{"formula": "Pd2Cu2InSnBi2", "sg": "P3m1", "xc": "DFT (r2SCAN)", "unit cell volume [Å³]": 165.4, "number of formula units Z": 1, "volume per atom [Å³]": 20.67}
{"formula": "CsBiMoSe5", "sg": "P1", "xc": "DFT (r2SCAN)", "cell volume [Å³]": 2062, "number of atoms in the cell": 64}
{"formula": "ErAu2", "sg": "I4/mmm", "xc": "DFT (PBE)", "unit cell volume [Å³]": 124.5, "number of formula units Z": 2}
{"formula": "Tl2PdClBr3", "sg": "Amm2", "xc": "r2SCAN+SOC", "conventional cell volume (14 atoms) [Å³]": 470.0}
{"formula": "Rb2AsTe3", "sg": "P-1", "xc": "r2SCAN+rVV10", "cell volume V (Z = 2) [Å³]": 465.6}
{"formula": "Sr3CuSb2O9", "sg": "C2/m", "xc": "DFT (r2SCAN)", "volume of the conventional unit cell [Å³]": 383.7, "number of atoms in the cell": 30}
{"formula": "MgCo2In", "sg": "P4/mmm", "xc": "DFT (r2SCAN)", "unit cell volume (Z = 1) [Å³]": 55.89}
{"formula": "Zn2Mo3O8", "sg": "P63mc", "xc": "r2SCAN+U+rVV10", "volume of the conventional unit cell [Å³]": 283.4, "number of atoms in the cell": 26}